Calculated properties

Within r2SCAN meta-GGA, La3GaO6 [Cmc21] is found to have a switching barrier upper bound of 231 meV/atom, a polar well depth upper bound of 231 meV/atom, an ideal switching field upper bound of 188 MV/cm and a non-polar reference's energy above the crystal of 231 meV/atom.